| crystal | space group | system | method | result |
|---|---|---|---|---|
| tetragonal Ca2Pd4Ge3Sb | P-4m2 | - | DFT (r2SCAN) | ε′(633 nm) -9.8; Im(ε) at 633 nm 11 |
| TlAg2InTe4 | I-4 | - | r2SCAN+rVV10 | DOS at EF with SOC 0.009 per eV per atom |
| tetragonal Mn7Ga | I4/mmm | - | PBEsol+DMFT | largest long-lived d-shell local moment in the paramagnetic state 2.385 μB; maximum short-time (τ = 0) d-shell moment 2.855 μB |
| orthorhombic Ge2SeS | Pmc21 | - | r2SCAN+rVV10 | energy per unit area required to peel a layer from the bulk 29.9 meV/Å^2; per-atom exfoliation energy 124 meV per atom; single-layer ionisation potential 5.25 eV; electron affinity of the monolayer 3.39 eV |
| cubic Ba2InTaO6 | Fm-3m | - | DFT (PBEsol) | average volume per atom 14.1 Å3/atom |
| Rb2TcI4Br2 | C2/m | - | r2SCAN with spin–orbit coupling | orbital magnetic moment of bromine with spins along the b axis 0.001 μB |
| tetragonal NiCuAs | P4/nmm | - | DFT (r2SCAN) | Ni 3d PDOS at EF (states/eV/Ni atom) 0.90; Cu 3d PDOS at EF (states/eV/Cu atom) 0.19; As 4s PDOS at EF (states/eV/As atom) 0.054; As 4p PDOS at EF (states/eV/As atom) 0.55 |
| tetragonal Ag2MgInS4 | I-4 | - | DFT (r2SCAN) | S-site field-gradient asymmetry parameter 0.95; unsigned quadrupole coupling constant (QCC) of S 9.37 MHz; highest ν_NQR(S) 5.34 MHz |
| rhombohedral Bi2Se3(0001)/cubic CdSe(111)A | - | - | r2SCAN+rVV10 | ideal work of separation 0.32 J m⁻²; shortest interatomic distance across the interface 2.43 Å; interfacial dipole shift 0.59 eV |
| YGe on SiGe(110) | - | - | DFT (r2SCAN) | interface energy 0.744 J m⁻² |
| cubic RuFeCoGa | F-43m | Zn substitutional on Co (Zn_{Co}), 12.5% Zn doping | DFT (PBEsol) | N(E) within ~0.4 eV of EF 0.645 states/eV per atom; spin polarization around the Fermi energy 6.61 %; total spin magnetic moment of the cell 34.53 μB; maximum site-projected spin moment 2.822 μB |
| orthorhombic CsCaI3 | - | - | r2SCAN+rVV10 | average Bader volume of Cs 41.2 Å³; average Bader volume of Ca 14.4 Å³; average Bader volume of I 55.2 Å³ |